Computed values

| Crystal | Symmetry | Theory | Result |
|---|---|---|---|
| La4Ru | I41/amd | r²SCAN | cell volume V (Z = 4) 692.6 Å³; volume per atom 34.63 Å³ |
| delta-GaSe | - | PBE+D4 | unit cell volume (Z = 8) 386.2 Å³ |
| K3Ti8O17 | Cm | r2SCAN+U | cell volume V 723.0 Å³; number of formula units Z 2 |
| La3AgSnS7 | P63 | r2SCANh | unit cell volume (Z = 2) 574.6 Å³ |